1. VCo5 [Cmmm]: r²SCAN partial DOS of V 3d states at E_F per eV and V atom 0.67, partial DOS of Co 3d states at E_F per eV and Co atom 0.70